Formula & Symmetry & Theory & Result \\
\hline
cubic perovskite SnCaO$_{3}$ & - & r2SCAN & conventional cell volume 64.79 Å³; number of atoms in the cell 5; volume per atom 12.96 Å³ \\
tetragonal Cu$_{2}$NbTaLa & #119 & HSE06 & unit cell volume 197.9 Å³; number of atoms in the cell 10; volume per atom 19.79 Å³ \\
hexagonal SrKCO$_{3}$F & #187 & WC & conventional cell volume 111.3 Å³; number of atoms in the cell 7; volume per atom 15.90 Å³ \\
tetragonal SrLi$_{2}$SiS$_{4}$ & #121 & r2SCAN & conventional cell volume (Z = 2) 327.8 Å³; volume per atom 20.49 Å³ \\
monoclinic ZnMg$_{3}$Ca & #11 & r2SCAN & unit cell volume 243.2 Å³; number of formula units Z 2; volume per atom 24.32 Å³ \\
monoclinic Mg$_{8}$Bi$_{2}$O$_{11}$ & #4 & r2SCAN+U & conventional cell volume (42 atoms) 469.1 Å³; volume per atom 11.17 Å³ \\
trigonal S$_{2}$Cl$_{4}$O$_{3}$ & #156 & r2SCAN+D4 & volume of the unit cell (9 atoms) 214.0 Å³ \\
trigonal ZnCdS$_{2}$ & #164 & rev-vdW-DF2 & unit cell volume 178.4 Å³; number of formula units Z 2 \\
RbY2InS4 & P-6m2 & PET-OMAD-S (machine-learned potential) & volume of the conventional unit cell 203.6 Å³; number of formula units Z 1 \\
cubic Au$_{3}$Bi$_{4}$O$_{12}$ & #204 & r2SCAN & unit-cell volume (38 atoms) 567.7 Å³ \\
rhombohedral MgHgSeTe & #160 & MACE-MPA-0 (machine-learned potential) & volume of the unit cell (hexagonal axes) 310.9 Å³; number of atoms in the cell 12 \\
trigonal IrCa$_{6}$O & #162 & LDA & volume of the conventional unit cell 229.8 Å³; number of formula units Z 1 \\
tetragonal Zn$_{2}$MgO$_{3}$ & #119 & PBEsol & unit cell volume (12 atoms) 141.7 Å³ \\
trigonal SnInAuPd$_{2}$ & #156 & PET-MAD-S 1.6 (machine-learned potential) & unit-cell volume 97.20 Å³; number of formula units Z 1 \\
cubic ScYF$_{6}$ & #225 & r2SCAN+U & conventional cell volume (Z = 4) 589.1 Å³ \\
trigonal NbAl$_{2}$RbO$_{6}$ & #162 & r2SCAN+rVV10 & unit cell volume 150.8 Å³; number of atoms in the cell 10; volume per atom 15.08 Å³ \\
LiBeZrAu & F-43m & r2SCAN & volume of the conventional unit cell 244.4 Å³; number of formula units Z 4; volume per atom 15.28 Å³ \\
rock-salt PaC & - & r2SCAN & unit cell volume 131.6 Å³; number of atoms in the cell 8 \\
orthorhombic TaPb$_{2}$ScO$_{6}$ & #25 & SevenNet-l3i5 (machine-learned potential) & unit cell volume (Z = 1) 141.6 Å³ \\
tetragonal CuFrF$_{3}$ & #140 & PET-MAD-S 1.6 (machine-learned potential) & cell volume V (20 atoms) 346.7 Å³ \\
HfZr7Si4 & Amm2 & PBEsol & unit-cell volume 450.5 Å³; number of formula units Z 2 \\
NiGa4Al & I4/mcm & PBE & volume of the conventional unit cell 388.1 Å³; number of atoms in the cell 24 \\
tetragonal OsFeO$_{4}$ & #109 & r2SCAN+U & volume of the unit cell (Z = 4) 255.6 Å³ \\
Rh5Zn4Si & P4/mmm & r2SCAN+D3(BJ) & cell volume V 129.1 Å³; number of formula units Z 1 \\
orthorhombic In$_{4}$NiSr & #63 & PBEsol & unit cell volume (24 atoms) 547.6 Å³ \\
CuSi2N3 & Cmc21 & r2SCAN & volume of the unit cell (Z = 4) 237.6 Å³ \\
cubic PtTiSi & #216 & LDA & cell volume V (12 atoms) 195.0 Å³ \\
monoclinic Fe$_{5}$C$_{2}$ & #15 & r2SCAN & volume of the unit cell (28 atoms) 262.9 Å³; volume per atom 9.390 Å³ \\
hexagonal BP & #194 & PBEsol & unit cell volume (Z = 2) 40.44 Å³; volume per atom 10.11 Å³ \\
1:2 ordered perovskite Ta$_{2}$MgBa$_{3}$O$_{9}$ & - & GAM & cell volume 213.3 Å³; number of formula units Z 1; volume per atom 14.22 Å³ \\
tetragonal Se$_{3}$MoO$_{12}$ & #99 & PET-MAD-S 1.6 (machine-learned potential) & volume of the conventional unit cell 222.5 Å³; number of atoms in the cell 16 \\
tetragonal SnS$_{2}$ & #122 & TPSSh & cell volume (12 atoms) 365.6 Å³; volume per atom 30.47 Å³ \\